{"formula": "La2 O8 Rh1 Ru1", "sg": "P-1, #2", "xc": "DFT-HSE06", "computed minimum direct energy gap [eV]": 1.28}